crystal  symmetry  functional  remark  total spin moment per formula unit [μB]
Y3Fe5O12  Ia-3d  DFT-r2SCAN  -  5.0
RbMnCl3  P4/mbm  WC  not the ground state  5.0
tetragonal MgGa$_{2}$SiAs$_{4}$  I$\bar{4}$  r²SCAN+rVV10  -  0.00
barium platinate (BaPtO3)  No. 62  DFT-HSE06  -  0.00